Simulation summary

crystal & space group & case & method & remark & result \\
\hline
PrFe$_{2}$Si$_{2}$ & I4/mmm & - & r²SCAN & - & site-projected moment m(Fe), neglecting 4f moments 2.68 Bohr magnetons; site-projected moment m(Si), neglecting 4f moments -0.07 Bohr magnetons \\
Sr2Zn2P3 & C2/m & - & r²SCAN & - & shear elastic modulus 43.2 GPa; E-modulus 105 GPa; Poisson ratio (ν) 0.22; density 4.30 g/cm3; bulk modulus B 61.5 GPa; universal anisotropy index (5G_V/G$_{R}$ + K$_{V}$/K$_{R}$ − 6) 0.14 \\
K2CuBr2Cl & Cmcm & - & r²SCAN+rVV10 & - & ΔE$_{hull}$ 71 meV/atom; atomisation energy per atom 3.18 eV atom⁻¹; density 3.06 g/cm3 \\
PbMn2O6 & P-31m & - & HSE & - & calculated bandgap 2.21 eV \\
film of Nb$_{3}$Sb on 3C-SiC(110) & - & - & r²SCAN & - & interfacial energy σ 1.84 J m-2 \\
K$_{2}$LiPO$_{4}$ & C2/m & - & r²SCAN & - & elastic stiffness constant C$_{44}$ 20.9 GPa; elastic stiffness constant C$_{55}$ 37.8 GPa; elastic stiffness constant C$_{66}$ 39.5 GPa; elastic stiffness constant C$_{15}$ 2.0 GPa; elastic stiffness constant C$_{25}$ -2.3 GPa; elastic stiffness constant C$_{35}$ 5.1 GPa \\
CsHf$_{25}$C$_{20}$Sb$_{10}$ & C2/m & - & r²SCAN+rVV10 & - & bulk modulus K 64 GPa \\
Hf$_{3}$S$_{3}$Se$_{2}$Te & P3m1 & - & MS1 & doubtful: it includes the strain energy of another functional's geometry & enthalpy of formation -1.39 eV atom⁻¹ \\
amorphous Si$_{0.69}$Mg$_{0.31}$O$_{1.69}$ & - & - & r²SCAN+rVV10 & a learned potential made the glass; this method failed its lab check; its conductivities tend to be low & thermal conductivity at 600 K from Allen-Feldman theory 1.14 W m⁻¹ K⁻¹ \\
RbAc2CoO5 & P4/mbm & - & r²SCAN+U & - & abs(m$_{spin}$) on Co (SOC) 1.74 Bohr magnetons; total spin magnetic moment with spin-orbit coupling 2.00 μB per formula unit \\
MnCo2Al & Fm-3m & +1.5% biaxial strain in the (001) plane & PBEsol+DMFT & - & largest paramagnetic-state d-shell local moment at long times 3.191 Bohr magnetons; largest equal-time local magnetic moment of any d shell 3.425 Bohr magnetons \\
FeTa$_{2}$S$_{6}$ & C2/m & - & r²SCAN+U+rVV10 & - & volume per atom 20.2 A^3/atom \\